DFT results

the Bethe-Salpeter equation (on r²SCAN's bands) gives P2O3S2 (Pnn2) (gap: G0W0) a binding energy of the lowest singlet exciton by the Bethe-Salpeter equation of 1.666 eV, a separation of the lowest singlet from the first that isn't dark of 45 meV and a height of the lowest singlet exciton above the lowest triplet of 673.3 meV.

the Bethe-Salpeter equation (on r²SCAN's bands) predicts that BiTl2NaCl6 (Fm-3m) has a binding energy of the lowest singlet exciton by the Bethe-Salpeter equation of 0.586 eV and a height of the lowest singlet exciton above the lowest triplet of 497.3 meV.

the Bethe-Salpeter equation (on r²SCAN's bands) gives CsScH4 (P4/mmm) a binding energy of the lowest singlet exciton by the Bethe-Salpeter equation of 0.652 eV.

the Bethe-Salpeter equation (on r²SCAN's bands) gives NbS2Cl2 (C2/m) a binding energy of the lowest singlet exciton by the Bethe-Salpeter equation of 0.713 eV and a height of the lowest singlet exciton above the lowest triplet of 199.2 meV.

the Bethe-Salpeter equation (on r²SCAN's bands) gives UNaO3F (R3m) a binding energy of the lowest singlet exciton by the Bethe-Salpeter equation of 1.607 eV, a height of the first bright exciton above the lowest singlet of 136 meV, a total oscillator strength of the first bright exciton of 0.98 per nm³ and a height of the lowest singlet exciton above the lowest triplet of 623.5 meV.

the Bethe-Salpeter equation (on r²SCAN's bands) gives K2Si2O5 (Cc) (gap: G0W0) a binding energy of the lowest singlet exciton by the Bethe-Salpeter equation of 1.164 eV, a height of the first bright exciton above the lowest singlet of 0.000 meV, a separation of the lowest singlet from the first that isn't dark of 0.000 meV, a total oscillator strength of the first bright exciton of 0.26 per nm³, a best-polarised oscillator strength of the first bright exciton of 0.8 per nm³ and a height of the lowest singlet exciton above the lowest triplet of 209.8 meV.

the Bethe-Salpeter equation (on r²SCAN's bands) gives vacancy-ordered double perovskite cesium hexachlorotellurate (Fm-3m) a binding energy of the lowest singlet exciton by the Bethe-Salpeter equation of 0.845 eV, a height of the first bright exciton above the lowest singlet of 0.000 meV, a total oscillator strength of the first bright exciton of 1.40 per nm³ and a height of the lowest singlet exciton above the lowest triplet of 1052.9 meV.

the Bethe-Salpeter equation (on r²SCAN's bands) gives NbAc2O4N (Pnma) a binding energy of the lowest singlet exciton by the Bethe-Salpeter equation of 0.892 eV, a height of the first bright exciton above the lowest singlet of 5 meV, a separation of the lowest singlet from the first that isn't dark of 5 meV, a total oscillator strength of the first bright exciton of 2.36 per nm³, a best-polarised oscillator strength of the first bright exciton of 7.1 per nm³ and a height of the lowest singlet exciton above the lowest triplet of 107.5 meV.